DFT results

GGA-PBEsol predicts that ScAl3C3 [P63/mmc] has a cell volume (Z = 2) of 161.0 Å³. PET-OMat-S (machine-learned potential) predicts that Sn2Si4C5Ge [No. 25] has a cell volume of 164.2 Å³ and a number of atoms in the cell of 12. GGA-PBEsol gives Mg2HfNbO6 [P4/mmm] a cell volume (Z = 1) of 128.7 Å³. GGA-PBEsol gives Sr5Pb3 [No. 139] a cell volume of 561.9 Å³, a number of atoms in the cell of 16 and a volume per atom of 35.12 Å³. PET-OMat-S (machine-learned potential) predicts that Co2ZrV2 [No. 139] has a cell volume of 147.8 Å³ and a number of formula units Z of 2. r2SCAN+U gives FePdF4 [No. 12] a cell volume (12 atoms) of 174.6 Å³. HSE gives RuRh3 [No. 139] a cell volume (8 atoms) of 107.2 Å³. r²SCAN gives CrAgAl2 [No. 123] a cell volume of 1240 Å³ and a number of atoms in the cell of 80.